Calculated properties

Crystal & Space group & System & Method & Remark & Seebeck coefficient at 900 K (doping 1e+18 per cm³) [μV/K] & Seebeck coefficient at 900 K (doping 1e+19 per cm³) [μV/K] & Seebeck coefficient at 900 K (doping 1e+20 per cm³) [μV/K] & Seebeck coefficient at 900 K (doping 1e+21 per cm³) [μV/K] \\
\hline
AgNbO3 & Cmcm & holes & r²SCAN+SOC & The undoped crystal's own electrons and holes change the coefficient by 10 μV/K or more up to 10¹⁸ per cm³ at 900 K, and the second set's often at heavier doping and lower temperature too. Those values hang on the gap, and on giving electrons and holes the same relaxation time. r2SCAN usually makes a gap too narrow. HSE06 gives these bands a gap of 2.36 eV & 649 & 664 & 469 & 276 \\